Fe₅ZrHf₂ in R3̄m
functional: DFT-r2SCAN
ρ_calc: 9.98 g/cm3
energy relative to competing phases: 53 meV/atom
atomization energy per atom: 5.39 eV/atom
D(EF): 0.60 per eV per atom